Q: What does r2SCAN+U give for Zr11VO24 (Pmm2)?
A: The switching energy barrier ΔE (upper limit) is 57.9 meV/atom.